| crystal | symmetry | method | result |
|---|---|---|---|
| BaCrO4 | Pnma | MS2 | cell volume V (24 atoms) 369.1 Å³ |
| rhombohedral NaSbTe2 | R-3m | HSE06 hybrid DFT | cell volume V (hexagonal axes, Z = 3) 378.0 Å³ |